Calculations on PtFe (C2/m) with r2SCAN-L yield a magnetic moment of 3.28 μB per formula unit.

Calculations on MnCdSSe (R3m) with PW91 yield a magnetic moment of 0.00 μB per formula unit.